First-principles data

Compound  Symmetry  System  measured  Method  Result
lithium tellurite  C2/c, monoclinic  at T = 600 K  -  r2SCAN+rVV10  lattice thermal conductivity 2.9 W/(m K); isotopically pure lattice thermal conductivity 3.0 W/(m K); lattice thermal conductivity in 100 nm grains 2.5 W/(m K); lattice thermal diffusivity 1.0 mm²/s; isochoric heat capacity 2.89 MJ/(m³ K); heat capacity weighted anharmonic linewidth percent of frequency 4.9
Be3Mn4Si3O12Se  P-43n, cubic  at T = 300 K  -  r2SCAN+U  lattice thermal conductivity 10 W/(m K); isotopically pure lattice thermal conductivity 10 W/(m K); lattice thermal conductivity in 100 nm grains 4.5 W/(m K); lattice thermal diffusivity 4.7 mm²/s; isochoric heat capacity 2.15 MJ/(m³ K); heat capacity weighted anharmonic linewidth percent of frequency 1.1
Ba2LaRuO6  C2/m  at 300 K  -  DFT-r2SCAN  lattice thermal conductivity (a) 1.7 W/(m K); lattice thermal conductivity (b) 1.5 W/(m K); lattice thermal conductivity (c) 1.7 W/(m K)
BaGdAgS3  Cmcm, orthorhombic  at T = 600 K  -  r2SCAN+rVV10  lattice thermal conductivity (a) 1.5 W/(m K); lattice thermal conductivity (b) 0.76 W/(m K); lattice thermal conductivity (c) 0.88 W/(m K)
Ba4CeMn3O12  R-3m  at 600 K  -  r2SCAN+U  lattice thermal conductivity (a) 1.6 W/(m K); lattice thermal conductivity (b) 1.6 W/(m K); lattice thermal conductivity (c) 1.7 W/(m K)
α-vanadia  Pmmn, orthorhombic  at T = 300 K  thermal conductivity = 4.4 W/(m K) (298 K)  r2SCAN+rVV10  lattice thermal conductivity 6.9 W/(m K); isotopically pure lattice thermal conductivity 6.9 W/(m K); lattice thermal conductivity in 100 nm grains 5.3 W/(m K); lattice thermal diffusivity 2.9 mm²/s; isochoric heat capacity 2.39 MJ/(m³ K); heat capacity weighted anharmonic linewidth percent of frequency 2.4
La3InO6  Cmc21  at 300 K  -  DFT-r2SCAN  lattice thermal conductivity 3.2 W/(m K); isotopically pure lattice thermal conductivity 3.2 W/(m K); lattice thermal conductivity in 100 nm grains 2.2 W/(m K); lattice thermal diffusivity 1.5 mm²/s; isochoric heat capacity 2.13 MJ/(m³ K); heat capacity weighted anharmonic linewidth percent of frequency 2.7
gadolinium orthoaluminate perovskite  Pnma, orthorhombic  at T = 600 K  -  DFT-r2SCAN  lattice thermal conductivity (a) 4.6 W/(m K); lattice thermal conductivity (b) 5.1 W/(m K); lattice thermal conductivity (c) 5.5 W/(m K)
orthorhombic lutetium manganite  -  at T = 300 K  -  r2SCAN+U  lattice thermal conductivity (a) 3.9 W/(m K); lattice thermal conductivity (b) 4.7 W/(m K); lattice thermal conductivity (c) 4.6 W/(m K)
BaMg2Ga2N4  Cm, monoclinic  at T = 600 K  -  DFT-r2SCAN  lattice thermal conductivity 4.0 W/(m K); isotopically pure lattice thermal conductivity 4.0 W/(m K); lattice thermal conductivity in 100 nm grains 2.8 W/(m K); lattice thermal diffusivity 1.4 mm²/s; isochoric heat capacity 2.88 MJ/(m³ K); heat capacity weighted anharmonic linewidth percent of frequency 3.0
CaNi2TeO6  R3  at 600 K  -  r2SCAN+U  lattice thermal conductivity (a) 3.8 W/(m K); lattice thermal conductivity (b) 3.8 W/(m K); lattice thermal conductivity (c) 3.4 W/(m K)
Mg6Ge2Si  Immm, orthorhombic  at T = 300 K  -  DFT-r2SCAN  lattice thermal conductivity 6.7 W/(m K); isotopically pure lattice thermal conductivity 7.0 W/(m K); lattice thermal conductivity in 100 nm grains 4.6 W/(m K); lattice thermal diffusivity 3.8 mm²/s; isochoric heat capacity 1.77 MJ/(m³ K); heat capacity weighted anharmonic linewidth percent of frequency 1.2
strontium zincate  R-3m, rhombohedral  at T = 300 K  -  DFT-r2SCAN  lattice thermal conductivity (a) 10 W/(m K); lattice thermal conductivity (b) 10 W/(m K); lattice thermal conductivity (c) 14 W/(m K)
FeTi4(PO4)6  P-1, triclinic  at T = 300 K  -  r2SCAN+U  lattice thermal conductivity 2.3 W/(m K); isotopically pure lattice thermal conductivity 2.3 W/(m K); lattice thermal conductivity in 100 nm grains 2.0 W/(m K); lattice thermal diffusivity 1.1 mm²/s; isochoric heat capacity 2.12 MJ/(m³ K); heat capacity weighted anharmonic linewidth percent of frequency 3.3
YBi2O4Br  P4/mmm  at 300 K  -  DFT-r2SCAN  lattice thermal conductivity (a) 10 W/(m K); lattice thermal conductivity (b) 10 W/(m K); lattice thermal conductivity (c) 1.6 W/(m K)
K2ScSi4O10F  I4/m, tetragonal  at T = 300 K  -  DFT-r2SCAN  lattice thermal conductivity (c) 2.0 W/(m K)
Ba2SnS3F2  Pnma  at 600 K  -  DFT-r2SCAN  lattice thermal conductivity (a) 1.5 W/(m K); lattice thermal conductivity (b) 1.3 W/(m K); lattice thermal conductivity (c) 1.0 W/(m K)
MnSnSb2O8  Cmmm, orthorhombic  at T = 600 K  -  r2SCAN+U  lattice thermal conductivity 11 W/(m K); isotopically pure lattice thermal conductivity 11 W/(m K); lattice thermal conductivity in 100 nm grains 7.8 W/(m K); lattice thermal diffusivity 3.5 mm²/s; isochoric heat capacity 3.20 MJ/(m³ K); heat capacity weighted anharmonic linewidth percent of frequency 2.2
TlPt2Se3  P-3m1, trigonal  at T = 600 K  -  DFT-r2SCAN  lattice thermal conductivity (a) 1.9 W/(m K); lattice thermal conductivity (b) 1.9 W/(m K); lattice thermal conductivity (c) 0.21 W/(m K)
BaCu2SnSeS3  P1, triclinic  at T = 300 K  -  r2SCAN+rVV10  lattice thermal conductivity (a) 1.2 W/(m K); lattice thermal conductivity (b) 0.94 W/(m K); lattice thermal conductivity (c) 1.5 W/(m K)
SrTi4(PO4)6  R-3  at 300 K  -  DFT-r2SCAN  lattice thermal conductivity (a) 1.4 W/(m K); lattice thermal conductivity (b) 1.4 W/(m K); lattice thermal conductivity (c) 1.5 W/(m K)
rosiaite-type strontium metaantimonate  -  at T = 300 K  -  DFT-r2SCAN  lattice thermal conductivity (a) 13 W/(m K); lattice thermal conductivity (b) 13 W/(m K); lattice thermal conductivity (c) 4.9 W/(m K)
Fe3(BO3)2  Pnnm  at 600 K  -  r2SCAN+U  lattice thermal conductivity (a) 2.9 W/(m K); lattice thermal conductivity (b) 2.6 W/(m K); lattice thermal conductivity (c) 2.3 W/(m K)
high-temperature clinoenstatite (magnesium metasilicate)  C2/c, monoclinic  at T = 600 K  -  DFT-r2SCAN  lattice thermal conductivity 4.5 W/(m K); isotopically pure lattice thermal conductivity 4.5 W/(m K); lattice thermal conductivity in 100 nm grains 3.8 W/(m K); lattice thermal diffusivity 1.3 mm²/s; isochoric heat capacity 3.34 MJ/(m³ K); heat capacity weighted anharmonic linewidth percent of frequency 3.2